At the r2SCAN+U level, CoSc₂IrO₈ (Cmmm, no. 65) shows an EFG tensor eigenvalue Vzz for Co of 5.36 ×10²¹ V/m², an asymmetry parameter of the electric field gradient at Co of 0.77, an unsigned quadrupole coupling constant (QCC) of Co of 54.4 MHz, a highest pure quadrupole resonance frequency of cobalt of 10.9 MHz, an EFG tensor eigenvalue Vzz for Sc of -1.87 ×10²¹ V/m² and an asymmetry parameter of the electric field gradient at Sc of 0.47.
According to r2SCAN+U+rVV10, K₂TlCrI₆ (R-3, no. 148) has an EFG tensor eigenvalue Vzz for Cr of -0.053 ×10²¹ V/m², an asymmetry parameter of the electric field gradient at Cr of 0.28, an unsigned quadrupole coupling constant (QCC) of Cr of 0.193 MHz, a highest pure quadrupole resonance frequency of chromium of 0.098 MHz, an EFG tensor eigenvalue Vzz for I of 40.8 ×10²¹ V/m² and an asymmetry parameter of the electric field gradient at I of 0.02.
According to r2SCAN+rVV10, Rb₂InP (Amm2, no. 38) has an EFG tensor eigenvalue Vzz for In of 31.5 ×10²¹ V/m², an asymmetry parameter of the electric field gradient at In of 0.30, an unsigned quadrupole coupling constant (QCC) of In of 589 MHz, a highest pure quadrupole resonance frequency of indium of 97.4 MHz, an EFG tensor eigenvalue Vzz for P of -1.73 ×10²¹ V/m² and an asymmetry parameter of the electric field gradient at P of 0.25.
According to r²SCAN, RhPd₂AuIn₄ (R-3m, no. 166) has an EFG tensor eigenvalue Vzz for Rh of 0.81 ×10²¹ V/m², an asymmetry parameter of the electric field gradient at Rh of 0.00, an EFG tensor eigenvalue Vzz for Pd of 0.27 ×10²¹ V/m², an asymmetry parameter of the electric field gradient at Pd of 0.00, an unsigned quadrupole coupling constant (QCC) of Pd of 4.33 MHz and a highest pure quadrupole resonance frequency of palladium of 1.30 MHz.
At the r2SCAN+U level, BaMgNiF₇ (P2₁/c, no. 14) shows an EFG tensor eigenvalue Vzz for Ba of -6.83 ×10²¹ V/m², an asymmetry parameter of the electric field gradient at Ba of 0.83, an unsigned quadrupole coupling constant (QCC) of Ba of 39.0 MHz, a highest pure quadrupole resonance frequency of barium of 21.6 MHz, an EFG tensor eigenvalue Vzz for Mg of -0.76 ×10²¹ V/m² and an asymmetry parameter of the electric field gradient at Mg of 0.72.
At the r²SCAN level, Zr4Ir3Pd (Pm) shows an EFG tensor eigenvalue Vzz for Pd of -4.48 ×10²¹ V/m², an asymmetry parameter of the electric field gradient at Pd of 0.58, an unsigned quadrupole coupling constant (QCC) of Pd of 71.5 MHz and a highest pure quadrupole resonance frequency of palladium of 20.3 MHz.
According to r²SCAN, VZn (P4/mmm) has an EFG tensor eigenvalue Vzz for V of -0.86 ×10²¹ V/m², an asymmetry parameter of the electric field gradient at V of 0.00, an unsigned quadrupole coupling constant (QCC) of V of 1.08 MHz, a highest pure quadrupole resonance frequency of vanadium of 0.231 MHz, an EFG tensor eigenvalue Vzz for Zn of -6.11 ×10²¹ V/m² and an asymmetry parameter of the electric field gradient at Zn of 0.00.
According to r²SCAN, CaRh₆GeAs₃ (P-6m2, no. 187) has an EFG tensor eigenvalue Vzz for Ca of -0.83 ×10²¹ V/m², an asymmetry parameter of the electric field gradient at Ca of 0.00, an unsigned quadrupole coupling constant (QCC) of Ca of 0.823 MHz, a highest pure quadrupole resonance frequency of calcium of 0.176 MHz, an EFG tensor eigenvalue Vzz for Ge of -1.23 ×10²¹ V/m² and an asymmetry parameter of the electric field gradient at Ge of 0.00.
According to r2SCAN+rVV10, NaLiY₂Cl₈ (Cmmm, no. 65) has an EFG tensor eigenvalue Vzz for Na of 0.51 ×10²¹ V/m², an asymmetry parameter of the electric field gradient at Na of 0.95, an unsigned quadrupole coupling constant (QCC) of Na of 1.29 MHz, a highest pure quadrupole resonance frequency of sodium of 0.736 MHz, an EFG tensor eigenvalue Vzz for Li of 0.09 ×10²¹ V/m² and an asymmetry parameter of the electric field gradient at Li of 0.17.
At the r²SCAN level, Nb2CrSi2 (P4/mbm) shows an EFG tensor eigenvalue Vzz for Nb of 1.59 ×10²¹ V/m², an asymmetry parameter of the electric field gradient at Nb of 0.89, an unsigned quadrupole coupling constant (QCC) of Nb of 12.3 MHz, a highest pure quadrupole resonance frequency of niobium of 1.91 MHz, an EFG tensor eigenvalue Vzz for Cr of -2.46 ×10²¹ V/m² and an asymmetry parameter of the electric field gradient at Cr of 0.00.
According to r2SCAN+rVV10, C₂₄H₃₀N₄NiO₂ (P-1, no. 2) has an EFG tensor eigenvalue Vzz for Ni of -16.3 ×10²¹ V/m², an asymmetry parameter of the electric field gradient at Ni of 0.53, an unsigned quadrupole coupling constant (QCC) of Ni of 63.8 MHz, a highest pure quadrupole resonance frequency of nickel of 33.3 MHz, an EFG tensor eigenvalue Vzz for O of 10.8 ×10²¹ V/m² and an asymmetry parameter of the electric field gradient at O of 0.80.
At the r²SCAN level, Sc₂TiAuO (P4/mmm, no. 123) shows an EFG tensor eigenvalue Vzz for Sc of 1.18 ×10²¹ V/m², an asymmetry parameter of the electric field gradient at Sc of 0.42, an unsigned quadrupole coupling constant (QCC) of Sc of 6.29 MHz, a highest pure quadrupole resonance frequency of scandium of 1.32 MHz, an EFG tensor eigenvalue Vzz for Ti of -3.64 ×10²¹ V/m² and an asymmetry parameter of the electric field gradient at Ti of 0.00.